* monoclinic SeTe2Zn3 (No. 9): a learned potential, quasi-harmonic to first order, at constant pressure, without any electrons' part, on a structure that the potential relaxed and DFT didn't heat capacity at constant pressure at 300 K by a learned potential 144.0 J/(mol K)